CaSiF6 [R3m]; DFT (r2SCAN); cell volume (hexagonal axes): 425.3 Å³; number of atoms in the cell: 24
Ac2S2Te [P-3m1]; hybrid DFT (HSE06); cell volume V: 166.2 Å³; number of atoms in the cell: 5
BaSrAgBi intermetallic [F-43m]; DFT (LDA); unit cell volume: 511.3 Å³; number of formula units Z: 4
Pd3Cu3Au2 intermetallic [Cmmm]; DFT (r2SCAN); unit cell volume (Z = 2): 230.4 Å³; volume per atom: 14.40 Å³
ordered W0.375Mo0.625 [C2]; EAM (force field); cell volume V (16 atoms): 253.1 Å³
CuIn3Si2 (copper indium silicide) [Pbcm]; DFT (r2SCAN); unit cell volume (Z = 8): 1054 Å³; volume per atom: 21.95 Å³
MgSiF6 [R-3]; DFT (r2SCAN); unit cell volume (hexagonal axes, 24 atoms): 268.8 Å³; volume per atom: 11.20 Å³
LaIn6 [P4/nbm]; MACE-MPA-0 (machine-learned potential); unit cell volume: 390.6 Å³; number of formula units Z: 2
TeSe3 [R-3c]; hybrid DFT (HSE06); unit cell volume (hexagonal axes, Z = 6): 580.8 Å³
Ti2C (titanium carbide) [P42/mnm]; optB86b-vdW; unit cell volume (6 atoms): 78.40 Å³; volume per atom: 13.07 Å³
Rh2NiAl3 intermetallic [P4/mmm]; hybrid DFT (HSE06); unit cell volume (Z = 1): 75.96 Å³
Mg3TeSe2 [Immm]; DFT (r2SCAN); unit cell volume (Z = 2): 268.4 Å³; volume per atom: 22.37 Å³
ε-TiO; DFT (PBEsol); conventional cell volume (Z = 3): 60.57 Å³
YAg4Cd8 intermetallic [I4/mmm]; r2SCAN+rVV10; volume of the conventional unit cell: 525.5 Å³; number of atoms in the cell: 26; volume per atom: 20.21 Å³
Zn2Te3O8 [C2/c]; r2SCAN+rVV10; cell volume V (52 atoms): 748.3 Å³
GeAs2Se4 [R-3m]; vdW-DF-cx; volume of the unit cell (hexagonal axes): 467.2 Å³; number of formula units Z: 3; volume per atom: 22.25 Å³